| Crystal | Symmetry | Case | Method | Hole density-of-states effective mass (HSE06) [m_e] |
|---|---|---|---|---|
| Ba3PO2N2H | No. 15 | carriers: holes | HSE06 with spin-orbit coupling where it matters, at 300 K | 4.86 |